Simulation summary

r2SCAN predicts that Ca5P8 in C2/m has an E$_{hull}$ of 0.0 meV/atom, a cohesive energy of 3.97 eV/atom and a calculated density of 2.54 g/cc.